GGA-PBEsol run on InIr2Sr2Si in P4mm, tetragonal finished: cell volume V (6 atoms) = 141.8 Å³, volume per atom = 23.63 Å³